crystal; space group; method; γel [mJ/(mol K²)]
Sn2VS4Te2; Cm, monoclinic; PBEsol+DMFT; 12.249
Ni3Zn3Si; R-3m, rhombohedral; PBEsol+DMFT; 9.051